First-principles data

formula & space group & case & theory & distance from Pu to its farthest first-shell neighbor [Å] & out-of-plane strain ε$_⊥$ for the (100) orientation [%] \\
\hline
Ge1 Pu1 & Pnma, No. 62 & biaxially strained by +1% in the (100) plane & DFT-PBEsol & 3.413 & -1.006 \\